Calculated properties

Task: estimate the HSE06 result for RbSrFe2Br8 in P1, triclinic.
Answer: largest magnitude of the magnetisation integrated over one Fe-centred atomic sphere 3.92 Bohr magnetons and largest magnitude of the magnetisation integrated over one Br-centred atomic sphere 0.16 Bohr magnetons

Q: What does HSE06 give for SrCaCuO2Br2 in I4mm?
A: The largest magnitude of the magnetisation integrated over one Cu-centred atomic sphere is 0.67 Bohr magnetons.

Q: What does HSE06 give for Fe5Sb(PO4)6 in P1, triclinic?
A: The largest magnitude of the magnetisation integrated over one Fe-centred atomic sphere is 4.07 Bohr magnetons.

Q: What does HSE06 give for K2AgCl2F2 in Cmce, orthorhombic?
A: The largest magnitude of the magnetisation integrated over one Ag-centred atomic sphere is 0.52 Bohr magnetons, the largest magnitude of the magnetisation integrated over one F-centred atomic sphere is 0.11 Bohr magnetons and the largest magnitude of the magnetisation integrated over one Cl-centred atomic sphere is 0.10 Bohr magnetons.

Task: estimate the HSE06 result for MnInZrF7 in Cmcm, orthorhombic.
Answer: largest magnitude of the magnetisation integrated over one Mn-centred atomic sphere 4.30 Bohr magnetons

Q: What does HSE06 give for AcGeMoO6 in P312, trigonal?
A: The largest magnitude of the magnetisation integrated over one Mo-centred atomic sphere is 0.54 Bohr magnetons.

Q: What does HSE06 give for ZnNiGaO4 in C2/c, monoclinic?
A: The largest magnitude of the magnetisation integrated over one Ni-centred atomic sphere is 0.90 Bohr magnetons and the largest magnitude of the magnetisation integrated over one O-centred atomic sphere is 0.10 Bohr magnetons.

Task: estimate the HSE06 result for K2BiHgO4 in C2.
Answer: largest magnitude of the magnetisation integrated over one O-centred atomic sphere 0.36 Bohr magnetons